Simulation summary

Within B3PW91, BiRh4P3S4 [#146] (P1 order with 50% unlike pairs) (remark: doubtful: it includes the strain energy of another functional's geometry) is found to have a relative energy vs. R3 ordering of 0.018 meV atom⁻¹.